{"formula": "Nb3Te", "sg": "Pm-3n", "case": "(110) surface", "xc": "the study of adsorption in HSE06 (starting from r²SCAN's structures)", "HSE06 ΔE_ads(H) [eV]": -0.81, "HSE06 ΔE_ads(N) [eV]": -2.01, "HSE06 adsorption energy of H relative to that of N [eV]": 1.20}
{"formula": "Al3LiRh4(114) surface", "sg": "#139", "xc": "the study of adsorption in HSE06 (starting from r²SCAN's structures)", "HSE06 ΔE_ads(H) [eV]": -0.77, "HSE06 ΔE_ads(S) [eV]": -1.613, "HSE06 adsorption energy of H relative to that of S [eV]": 0.84}